Calculated properties

With optB88-vdW, we obtain for Ca2FeO3Cl (P4/nmm, #129) (remark: other calculations of this phase find no net moment) a total magnetic moment of 4.20 μB per formula unit.
With DFT-r2SCAN, we obtain for HfNiOsB (Pmma, #51) a total magnetic moment of 0.00 μB per formula unit.
Calculations on PbBi2S4 (R-3m, #166) with r2SCAN+rVV10 yield a total magnetic moment of 0.00 μB per formula unit.
Calculations on YAlAs2 (I-42d, #122) with HSE06+D3 yield a total magnetic moment of 0.00 μB per formula unit.
With r2SCAN+rVV10, we obtain for PtMoO5 (P21/c) a total magnetic moment of 0.00 μB per formula unit.
With DFT-r2SCAN, we obtain for dihafnium sulfide (Hf2S) (P-3m1, #164) a total magnetic moment of 0.00 μB per formula unit.
Calculations on MnZnSe2 (P-6m2, #187) with DFT-PBE (remark: another spin order may be lower) yield a total magnetic moment of 4.98 μB per formula unit.
With DFT-r2SCAN, we obtain for Mg2InO4 (Fd-3m, #227) a total magnetic moment of 1.00 μB per formula unit.
With DFT-r2SCAN, we obtain for RbYMgF6 (F-43m, #216) a total magnetic moment of 0.00 μB per formula unit.
Calculations on Be2GeO4 (R-3) with DFT-r2SCAN yield a total magnetic moment of 0.00 μB per formula unit.
With OFR2, we obtain for Fe2WMoS8 (Imm2) (remark: another spin order may be lower) a total magnetic moment of 2.83 μB per formula unit.
Calculations on Ac4Fe4NiGe7 (Cm, #8) with DFT-r2SCAN (remark: the magnetic order is undecided) yield a total magnetic moment of 10.48 μB per formula unit.
Calculations on Fe5Co3Pt2 (P4/mmm, #123) with DFT-r2SCAN (remark: another spin order may be lower) yield a total magnetic moment of 21.64 μB per formula unit.
With optB86b-vdW, we obtain for V2TiMoS8 (Pmm2, #25) (remark: another spin order may be lower) a total magnetic moment of 1.16 μB per formula unit.
With DFT-r2SCAN, we obtain for tetragonal silicon disulfide (I-42d, #122) a total magnetic moment of 0.00 μB per formula unit.
Calculations on lead(II) selenide (PbSe) (I4/mcm, #140) with DFT-PBE yield a total magnetic moment of 0.00 μB per formula unit.
With DFT-r2SCAN, we obtain for Ag2InGaSe4 (I-4, #82) a total magnetic moment of 0.00 μB per formula unit.
With rev-vdW-DF2, we obtain for Nb2MoB2C2 (R-3m, #166) a total magnetic moment of 0.00 μB per formula unit.
With DFT-r2SCAN, we obtain for Sc2AgAl (Fm-3m) a total magnetic moment of 0.00 μB per formula unit.
With r2SCAN+rVV10, we obtain for PtTe16S7O56 (Pm, #6) a total magnetic moment of 0.00 μB per formula unit.
With DFT-PBEsol, we obtain for BaSrCoNiO6 (F-43m, #216) (remark: another spin order may be lower) a total magnetic moment of 3.58 μB per formula unit.
Calculations on SrAg35 (P-6m2, #187) with DFT-r2SCAN yield a total magnetic moment of 0.00 μB per formula unit.
Calculations on Mn2Ni5 (Immm, #71) with DFT-PBE (remark: another spin order may be lower) yield a total magnetic moment of 10.05 μB per formula unit.
Calculations on KMn6O12 (I4/m, #87) with DFT-r2SCAN yield a total magnetic moment of 1.00 μB per formula unit.
Calculations on CoPd3Ni (Cm) with DFT-PBEsol (remark: another spin order may be lower) yield a total magnetic moment of 3.63 μB per formula unit.
With WC, we obtain for Fr2MnCl6 (Fm-3m, #225) (remark: other calculations of this phase find no net moment) a total magnetic moment of 3.00 μB per formula unit.
With r2SCANh, we obtain for Cd3Ga2Ti3O12 (P1) a total magnetic moment of 0.00 μB per formula unit.
Calculations on Hg2Cr2TaS6 (C2/m, #12) with r2SCAN+rVV10 yield a total magnetic moment of 0.00 μB per formula unit.
With r2SCAN+rVV10, we obtain for Mg2CdZnSe4 (I-42m) a total magnetic moment of 0.00 μB per formula unit.
Calculations on calcium orthostannate (Ca2SnO4) (Pbam, #55) with DFT-r2SCAN yield a total magnetic moment of 0.00 μB per formula unit.
With DFT-r2SCAN, we obtain for Ta4RuCo7 (P2/m, #10) (remark: another spin order may be lower) a total magnetic moment of 11.03 μB per formula unit.
With r2SCAN+D4, we obtain for BiGeSe2I (P6_3mc, #186) a total magnetic moment of 0.00 μB per formula unit.